Simulation summary

Crystal  Space group  Theory  Result
Mg2C3  C2/m, No. 12  HSE06  volume of the unit cell (10 atoms) 108.2 Å³
Nb6BiSb  Pm-3, No. 200  PW91  volume of the unit cell 151.6 Å³; number of atoms in the cell 8; volume per atom 18.95 Å³
TiV2CN2  P3m1, No. 156  PET-OMat-S (machine-learned potential)  volume of the unit cell (Z = 1) 55.24 Å³
Cs3As  Pmmn, No. 59  r2SCAN  volume of the unit cell 348.4 Å³; number of atoms in the cell 8; volume per atom 43.55 Å³
Rb2MgCl4  I4/mmm, No. 139  r2SCAN+rVV10  volume of the unit cell 394.2 Å³; number of formula units Z 2
ordered Pd4Te0.5Se0.5  C2, No. 5  r2SCAN  volume of the unit cell (20 atoms) 321.6 Å³
Ag2NiSn  F-43m  PBE  volume of the unit cell (Z = 4) 273.5 Å³
Tl3BiTe4  I4/mmm, No. 139  PBEsol+D3(BJ)  volume of the unit cell 484.5 Å³; number of atoms in the cell 16; volume per atom 30.28 Å³
Ta2CoB2  P4/mbm  r2SCAN  volume of the unit cell (Z = 2) 111.7 Å³
Rb14Cu30Au15  P4/mmm, No. 123  r2SCAN  volume of the unit cell (59 atoms) 1328 Å³; volume per atom 22.51 Å³
TiSnSe2  P-6m2  r2SCAN  volume of the unit cell 95.64 Å³; number of atoms in the cell 4
Ba24W7MoO48  Fm-3m, No. 225  HSE06  volume of the unit cell (320 atoms) 5510 Å³